AuMnSb (P4/nmm) by hybrid DFT (HSE06) (remark: not the ground state; doubtful) → cell volume (Z = 2) 141.3 Å³
zinc gallate spinel by r2SCANh → unit cell volume 572.3 Å³, number of atoms in the cell 56
TiSi (titanium monosilicide) (Cmmm, orthorhombic) by DFT (LDA) → conventional cell volume (Z = 2) 55.20 Å³, volume per atom 13.80 Å³
NaLiS (P6_3/mmc, hexagonal) by PET-OMAD-S+D3(BJ) (machine-learned potential) → unit cell volume (6 atoms) 95.78 Å³, volume per atom 15.96 Å³
SrCaRu2O6 (Imm2, orthorhombic) by SevenNet-l3i5 (machine-learned potential) → unit cell volume 244.6 Å³, number of formula units Z 2, volume per atom 12.23 Å³
Na5Sc3Mo2Te10 (C2/m, monoclinic) by DFT (r2SCAN) → unit cell volume 1134 Å³, number of formula units Z 2
Zn7(SO4)2(OH)10 (P-1) by DFT (r2SCAN) → cell volume V 357.8 Å³, number of atoms in the cell 37
IrCu3 (P6_3/mmc, hexagonal) by MACE-MPA-0 (machine-learned potential) → unit cell volume (8 atoms) 101.1 Å³, volume per atom 12.64 Å³
cubic BaZrO3 (Pm-3m) by PET-MAD-S 1.6+D3(BJ) (machine-learned potential) → cell volume (5 atoms) 73.58 Å³
In2CrF5 (P-1, triclinic) by r2SCAN+U+rVV10 → unit cell volume (Z = 2) 243.8 Å³
CaMnCoSi2 (P4/nmm) by DFT (r2SCAN) → cell volume V 159.5 Å³, number of atoms in the cell 10, volume per atom 15.95 Å³
Ti3MoCo2 (P-3m1) by PET-OMat-S (machine-learned potential) → volume of the unit cell 83.60 Å³, number of atoms in the cell 6, volume per atom 13.93 Å³
Sc2Mo2BC2 (P1) by DFT (PBEsol) → volume of the unit cell (14 atoms) 182.5 Å³
TaWS4 (Pmma, orthorhombic) by PBE+D3(BJ) → conventional cell volume 217.5 Å³, number of atoms in the cell 12, volume per atom 18.12 Å³
double perovskite Ba2NiMoO6 by DFT (PBEsol) → cell volume V (40 atoms) 509.2 Å³
NiPt (P2/m) by DFT (r2SCAN) → volume of the conventional unit cell 397.5 Å³, number of atoms in the cell 30
SrLaCdIn (F-43m, cubic) by DFT (PBEsol) → volume of the conventional unit cell 486.7 Å³, number of formula units Z 4
Cd2Zn2Te3Se (Fmm2, orthorhombic) by DFT (PBE) → conventional cell volume 995.9 Å³, number of formula units Z 4
CuGaOS (P3m1, trigonal) by PBE+U → unit cell volume (Z = 1) 63.03 Å³
Sc2GeS4 (Pnma, orthorhombic) by hybrid DFT (HSE06) → unit cell volume (28 atoms) 586.6 Å³, volume per atom 20.95 Å³
BaSrAl2 (Cmcm, orthorhombic) by DFT (PBEsol) → unit cell volume 611.5 Å³, number of formula units Z 4, volume per atom 38.22 Å³
Ag2CuAsS4 (I-42m) by HISS → volume of the conventional unit cell (16 atoms) 339.1 Å³
beta2-Na2UF6 by r2SCAN+U → volume of the conventional unit cell 114.2 Å³, number of formula units Z 1
La2Ni6ZnGe (C2/m) by DFT (r2SCAN) → volume of the conventional unit cell (Z = 2) 333.8 Å³, volume per atom 16.69 Å³